Calculated properties

- Cd2VCl6 [R-3, #148]: r2SCAN+U+rVV10 energy above hull 48 meV/atom, density 3.80 g/cm³
- Ca(NH2)2 [P21/c]: r2SCAN energy above hull 0.0 meV/atom, cohesive energy 3.68 eV/atom, density 1.78 g/cm³ [observed: Ca(NH2)2 (anatase type, I41/amd): density = 1.74 g/cm³ (pycnometry)]